DFT results

Q: What does r2SCAN+rVV10 shifted to the HSE06 gap give for Rb2 S1 Se2 Ti1 in P1̄?
A: The index of refraction at 589 nm along a principal axis tilted 9° from a is 2.06, the refractive index at 589 nm for light polarized at 34° to b is 2.35 and the 589 nm refractive index for polarization 30° off the c-axis is 2.41.

Task: estimate the r2SCAN with HSE06 band edges result for substitutional molybdenum on the antimony site (MoSb) in Ba1 O6 Sb2 in P3̄1m.
Answer: 0–0 transition energy for hole capture starting from charge state 0 3.05 eV, relaxation energy E_rel (hole capture, initial charge 0) 0.88 eV, ⟨ħω⟩ (h⁺ capture, initial q = 0) 71 meV, lower bound to the Huang-Rhys S factor for hole capture at a centre in charge state 0 12.4, classical NMP hole-capture barrier (initial charge state 0) 1.34 eV and Eem (radiative h⁺ capture, initial charge 0) 2.17 eV

Task: estimate the r2SCAN result for Al2 Cu2 Ir1 Pd1 Ti2 in P4̄m2.
Answer: bulk resistivity times mean free path along the axis where the product is largest 16.2 ×10⁻¹⁶ Ω m²

Q: What does r2SCAN with HSE06 band edges give for N on O's site in MgTe2O5 in Pbcn (site 4c at 0 0.44 0.25) (remark: further charges may be stable)?
A: The (0/−) level relative to the valence band maximum is 0.57 eV and the (0/−) level's depth below the conduction band minimum is 2.80 eV.

Task: estimate the r2SCAN result for Al14 O33 Sr12 in I4̄.
Answer: electron effective mass 0.53 m_0

Q: What does r2SCAN+U give for Co2 Cu1 Li2 O6 in C2/m?
A: The theoretical density is 4.94 g cm⁻³.

Task: estimate the r2SCAN result for In3 Ni12 Ta1 in P4/mmm.
Answer: net magnetization 0.11 μB/atom

Task: estimate the HSE06 result for substitutional platinum on the aluminum site (PtAl) in melt-quenched amorphous Al₂O₃ (remark: this method failed its lab check; a learned potential made the glass).
Answer: CTL standard deviation across sites, (+1/0), relative to E_VBM 0.58 eV, CTL standard deviation across sites, (0/-1), relative to E_VBM 0.41 eV, CTL standard deviation across sites, (-1/-2), relative to E_VBM 0.62 eV, CTL standard deviation across sites, (-2/-3), relative to E_VBM 0.36 eV and CTL standard deviation across sites, (-1/-3), relative to E_VBM 0.42 eV

Task: estimate the r2SCAN result for Al1 Cu1 In1 Li1 Te4 in I4̄ (+2% uniaxial strain along [110]).
Answer: lowest zone-centre optic mode frequency (negative when imaginary) 52.04 cm-1, mean high-frequency relative permittivity 7.737 and directionally averaged long-wavelength refractive index 2.781

Q: What does r2SCAN+DMFT at 600 K with a fixed double counting, paramagnetic give for C2 Si1 Ti4 in Cmcm?
A: The gap in the paramagnetic DMFT spectral function is 0.0 eV, the DMFT quasiparticle mass enhancement m*/mb is 1.13, the maximum DMFT instantaneous local moment √⟨m_z²⟩ is 1.56 μ_B and the maximum persistent local magnetic moment along one axis in the paramagnetic state (DMFT) is 0.10 μ_B.

Task: estimate the SCAN+rVV10 result for Hf1 O3 Pb1 in Ima2.
Answer: ΔHf -2.79 eV per atom

Q: What does r2SCAN+rVV10 give for Au1 Bi2 Sr2 in C2/m?
A: The ΔHf is -0.84 eV per atom.

Task: estimate the r2SCAN with HSE06 band edges result for VNi2 on ZnTe(001) (remark: this method failed its lab check).
Answer: φBn 1.53 eV and φBp 0.43 eV

Q: What does r2SCAN give for Ba1 O12 W4 in Im3̄m?
A: The shear modulus G is 141.9 GPa and the Young's modulus of elasticity is 356 GPa.

Q: What does r2SCAN give for Ga1 Ge1 Mo6 in Pm3̄?
A: The atomic volume is 15.0 A^3/atom.

Q: What does r2SCAN + SOC give for Fe1 Si1 Ta4 in P4/mcc?
A: The orbital magnetic moment of tantalum with spins along c is -0.002 μ_B, the orbital magnetic moment of iron with spins along c is 0.085 μ_B and the orbital magnetic moment of iron with spins along the a axis is 0.035 μ_B.